Compound & Space group & Case & Functional & Remark & Result \\
\hline
alpha-Bi2O3 & P21/c & N on O's site, site 4e at 0.28 0.2 0.21 & r²SCAN with HSE06 band edges & - & N_unpaired (q = +3) 2; N_unpaired (q = +1) 0.00; N_unpaired (q = 0) 1; N_unpaired (q = -1) 0.00 \\
LaMg3Sb3 & R-3 & at 300 kelvin & r²SCAN+rVV10 & - & κL 3.5 W/m·K; lattice thermal conductivity κl in the absence of isotopic disorder 3.5 W/m·K; κL at 100 nm grain size 1.9 W/m·K; lattice heat diffusivity 2.7 mm²/s; volumetric specific heat at constant volume 1.28 MJ/(m³ K); heat-capacity-weighted anharmonic linewidth-to-frequency ratio in percent 1.1 \\
41.1Al2O3–45SiO2–14B2O3 glass (mol%) & - & - & r²SCAN with HSE06's shift & a learned potential made the glass & calculated Eg (Tauc) 6.418 eV; real part of the refractive index at 633 nm 1.561 \\
amorphous Nd0.6Sc0.4O1.5 on 4H-SiC & - & - & r²SCAN with hybrid band edges & a learned potential made the glass; 4f levels left out & valence band offset (VBO, barrier for holes from 4H-SiC into Nd0.6Sc0.4O1.5) 2.093 eV \\
BaSr2Sn6 & P6/mmm & - & r²SCAN & - & zz component of the Ba electric-field-gradient tensor in its principal axis system 2.10 ×10²¹ V/m²; asymmetry parameter η of the Ba EFG tensor 0.00; absolute value of eQV_zz/h at the barium nucleus 12.0 MHz; maximum barium nuclear quadrupole resonance (NQR) frequency 6.01 MHz; zz component of the Sr electric-field-gradient tensor in its principal axis system -0.39 ×10²¹ V/m²; asymmetry parameter η of the Sr EFG tensor 0.00 \\
Ag4Zn4Al & I4/mmm & - & r²SCAN & - & formation enthalpy -0.02 eV per atom \\
LaAuGe & P63mc & - & r²SCAN & - & zz component of the La electric-field-gradient tensor in its principal axis system -0.44 ×10²¹ V/m²; asymmetry parameter η of the La EFG tensor 0.00; absolute value of eQV_zz/h at the lanthanum nucleus 2.17 MHz; maximum lanthanum nuclear quadrupole resonance (NQR) frequency 0.465 MHz; zz component of the Ge electric-field-gradient tensor in its principal axis system -4.88 ×10²¹ V/m²; asymmetry parameter η of the Ge EFG tensor 0.00 \\
C14 Laves phase TiFe2 & P63/mmc & - & r²SCAN & - & ε″ (interband, 0.5 eV) 58; ε″ (interband, 0.75 eV) 59; ε″ (interband, 1 eV) 33; ε″ (interband, 1.25 eV) 35; ε″ (interband, 1.5 eV) 38; ε″ (interband, 2 eV) 33 \\
K2NaErCl6 & P2_1/c & - & r²SCAN+rVV10 shifted to the HSE06 gap & 4f levels left out & optical absorption edge at 1 μm⁻¹ (direct transitions only) 7.13 eV; calculated onset energy in excess of the band gap Eg 0.03 eV; optical absorption edge at 10 μm⁻¹ (direct transitions only) 7.20 eV; optical absorption coefficient for vertical transitions at a wavelength of 589 nm 0.00 per μm; limiting efficiency of a 0.5-micrometre-thick solar cell based on the direct absorption spectrum 0.0 % \\
VRh3 & P6_3/mmc & neutral point defect Rh_V, vanadium-rich, 24 atoms/cell & GGA-PBEsol & - & defect formation enthalpy ΔHf 2.26 eV \\
BaSr3O4 & Cmmm & - & r²SCAN & - & average linear thermal expansion coefficient at 300 K 13.5 ppm/K; mean coefficient of linear thermal expansion from 300 to 1000 K 14.3 ppm/K; fully quasi-harmonic thermal expansion coefficient at 300 K 14.4 ppm/K; average Gruneisen parameter at 300 K 1.68; thermal pressure coefficient at 300 K 3.5 MPa/K; zero-point volume expansion 0.61 % of volume \\
Tl2BeSnSe4 & I-4 & - & r²SCAN+rVV10 shifted to the HSE06 gap & - & calculated onset energy in excess of the band gap Eg 0.52 eV; optical absorption edge at 10 μm⁻¹ (direct transitions only) 2.58 eV; optical absorption coefficient for vertical transitions at a wavelength of 589 nm 0.00 per μm; limiting efficiency of a 0.5-micrometre-thick solar cell based on the direct absorption spectrum 9.7 % \\
SrCaCdS3 & C2/c & - & MACE-MPA-0+D3(BJ) (machine-learned potential) & - & min. optical phonon freq. at Γ (imag. as negative) 28.73 cm⁻¹ \\
La2NiPtC & P4/mmm & - & r²SCAN & - & ε″ (interband, 0.5 eV) 36; ε″ (interband, 0.75 eV) 22; ε″ (interband, 1 eV) 19; ε″ (interband, 1.25 eV) 16; ε″ (interband, 1.5 eV) 19; ε″ (interband, 2 eV) 14 \\
C13H14N6O2 & P-1 & - & r²SCAN+rVV10 shifted to the HSE06 gap & - & optical absorption edge at 1 μm⁻¹ (direct transitions only) 4.08 eV; calculated onset energy in excess of the band gap Eg 0.12 eV; optical absorption edge at 10 μm⁻¹ (direct transitions only) 4.23 eV; optical absorption coefficient for vertical transitions at a wavelength of 589 nm 0.00 per μm; limiting efficiency of a 0.5-micrometre-thick solar cell based on the direct absorption spectrum 0.0 % \\
CdZnSe2 & I-42d & point defect Al_Zn, at the defect's most favorable μ limit & r²SCAN+rVV10 with HSE06 band edges & - & defect formation energy ΔHD,q (q = +1, EF = EV) -1.45 eV; defect formation energy ΔHD,q (q = 0, EF = EV) 0.43 eV \\